Simulation summary

crystal, symmetry, case, functional, remark, result
CoAuO2, R-3m, -, r2SCAN+U, -, bulk elastic modulus 213 GPa
Li2MgTeSe4, Imma, -, r²SCAN, -, E_above_hull 40 meV/atom; energy of cohesion 3.04 eV/atom; crystal density 4.63 g cm⁻³; formation energy with SOC -0.875 eV/atom
CdAs₂, #92, "(001)-oriented surface, 15.5 Å thick layer", HSE, -, E_vac − E_CBM 3.14 eV
Ba₄PtTi₂O₁₀, #64, missing titanium atom (v(Ti)), r2SCAN with HSE06 band edges, -, ZPL position for electron capture by a center of charge -3 1.97 eV; structural relaxation energy after a defect of charge -3 captures an electron 0.68 eV; average phonon energy for electron capture in charge state -3 66 meV; lower bound on the HR factor for electron capture at charge -3 10.2
Y3Mg3Au2Al, P-62m, -, r²SCAN, -, imaginary part of the interband dielectric function at 0.5 eV 56; imaginary part of the interband dielectric function at 0.75 eV 42; imaginary part of the interband dielectric function at 1 eV 30; imaginary part of the interband dielectric function at 1.25 eV 30; imaginary part of the interband dielectric function at 1.5 eV 29; imaginary part of the interband dielectric function at 2 eV 18
Cs₄OCl₂, #12, -, r2SCAN+rVV10, -, E_above_hull 29 meV/atom; energy of cohesion 3.06 eV/atom; crystal density 4.24 g cm⁻³
IrAsSe, #31, (011)-oriented surface, r2SCAN+rVV10, may be polar, γ_surf 1.75 J m-2
TaTi₂N₃, #186, in the unit cell of TaW₂N₃, r²SCAN, -, density of states N(E) averaged over approximately E_F ± 0.4 eV 0.458 states/eV per atom; spin polarisation near the Fermi level -7.08 %; largest single-site spin moment (m_max) 0.329 μ_B
Mg₂RhPd, #123, -, r²SCAN, -, number of electrons in occupied 4d states per Rh atom 8.9; DOS-weighted average of E − E_F over occupied Rh 4d states -1.80 eV; number of electrons in occupied 4d states per Pd atom 9.7; DOS-weighted average of E − E_F over occupied Pd 4d states -3.01 eV
SbS₂, #205, -, r2SCAN+D3(BJ), -, average volume per atom 22.2 Å^3/atom
ZrCu₂Sn₂, #139, -, MACE-MPA-0 (machine-learned potential), -, lowest Γ-point phonon frequency excluding acoustic modes (imaginary reported as negative) -38.07 1/cm
RbPaTiO₅, #15, -, r²SCAN, -, m*_DOS (electrons) 33 mₑ; conduction-band effective DOS at room temperature 4.8e+21 cm⁻³; E_CB2 − E_CB1 0.00 eV; m_h 2.4 mₑ; valence-band density-of-states effective mass 3.2 mₑ; effective valence band density of states (300 K) 1.4e+20 cm⁻³
LiGd₃SiS₇, #173, -, r²SCAN, -, average spin moment per Gd atom including induced moments 7 μ_B
Ta₂NbCN₂, #6, -, GGA-PBEsol, -, bulk elastic modulus 303 GPa
RbKIn₂Cl₈, #82, -, r2SCAN+rVV10, -, m*_DOS (electrons) 0.61 mₑ; conduction-band effective DOS at room temperature 1.2e+19 cm⁻³; E_CB2 − E_CB1 0.95 eV; m_h 6.2 mₑ; valence-band density-of-states effective mass 11 mₑ; effective valence band density of states (300 K) 9.4e+20 cm⁻³
LaYIn₂, #225, -, r²SCAN, -, volume-normalized absorption cross section of a small nanosphere in water (400–700 nm) 16 μm²/μm³; volume-normalized absorption cross section of a small nanosphere in water (700–1350 nm) 3.6 μm²/μm³
K₂In₂B₂P₄O₁₆(OH)₂, #2, -, HSE, -, calculated energy gap 6.32 eV
Nd(OH)₂Cl, #11, -, HSE, 4f levels left out, calculated energy gap 6.45 eV
Cu₂MoCl₆, #148, -, r2SCAN+rVV10, -, formation enthalpy -0.94 eV/atom
film of MgGeP₂(001) (I4̄2d) on CuScO₂(112̄0) (P6₃/mmc), -, -, r2SCAN+rVV10 with HSE06 band edges, -, valence band lineup (MgGeP₂ measured from CuScO₂) 0.312 eV; conduction band lineup (MgGeP₂ measured from CuScO₂) -1.26 eV
MgZn₃Se₄, #215, electrons in the conduction band, PBEsol on HSE06 bands, -, "multivalley density of states effective mass (300 K) 0.15 mₑ; effective density of states N_eff at room temperature 0.15 ×10¹⁹ per cm³; modeled Seebeck coefficient at a carrier concentration of 1 × 10¹⁸ cm⁻³ and 300 K -220 μV/K; PF_max (model, 300 K) 4.5 μW/(cm K²); ε_∞ 5.50; static relative permittivity 8.6"
Cs2AgBi, Cmcm, -, r2SCAN+rVV10, -, effective mass of holes in the a direction 2.2 mₑ; hole eff. mass (c direction) 2.7 mₑ; b-axis hole effective mass 3.6 mₑ
Li₃MoO₃F₃, #146, ε_biax = -1% in the (0001) plane, HSE06+BSE, -, ground-state direct-exciton binding energy 2.954 eV; photon energy of the first optically allowed exciton resonance 4.121 eV; refractive index at λ = 589 nm from the Bethe–Salpeter equation 1.806
Ba4Nb2WO12, R3m, electrons, r2SCAN+SOC, -, thermopower S with 1e+18 carriers/cm³ at 900 K -752 μV/K; thermopower S with 1e+19 carriers/cm³ at 900 K -554 μV/K; thermopower S with 1e+20 carriers/cm³ at 900 K -360 μV/K; thermopower S with 1e+21 carriers/cm³ at 900 K -190 μV/K
Li2(OH)I, Pnma, -, HSE06+D3, -, net magnetic moment μ 0.00 μB/atom
TaRu₃, #194, -, r²SCAN, -, Ta 5d projected DOS at the Fermi level (states/eV per Ta atom) 0.68; Ru 4d projected DOS at the Fermi level (states/eV per Ru atom) 1.24
Hf₂Nb₂Pd, #139, -, r²SCAN, -, imaginary part of the interband dielectric function at 0.5 eV 89; imaginary part of the interband dielectric function at 0.75 eV 61; imaginary part of the interband dielectric function at 1 eV 54; imaginary part of the interband dielectric function at 1.25 eV 32; imaginary part of the interband dielectric function at 1.5 eV 24; imaginary part of the interband dielectric function at 2 eV 25
CaCu₂Si, #166, -, r²SCAN, -, formation enthalpy -0.33 eV/atom
ZrMoSe₃Te, #156, "substitutional antimony impurity at the selenium site (Sb(Se)) (site 2 of 3), substituted fraction x = 1/12", PET-OMAD-S (machine-learned potential), doubtful: it includes the strain energy of another functional's geometry, substitutional energy 1.44 eV
Cu4In, Imma, -, r²SCAN, -, average Bader volume of Cu 12.7 Å3; average Bader volume of In 16.4 Å3
Sc₂GaB₂, #65, -, r²SCAN, -, C11 336 GPa; C12 58.1 GPa; C13 63.4 GPa; C22 176 GPa; C23 94.1 GPa; C33 232 GPa
ScAg₄, #87, -, r²SCAN, -, plasma frequency along the a axis 4.4 eV; c-axis plasma frequency 4.5 eV